HSE06 run on diamond-cubic Ge (Fd-3m), B on Ge's site next to Bi on Ge's site finished: total magnetic moment in charge state 0 = 0 μB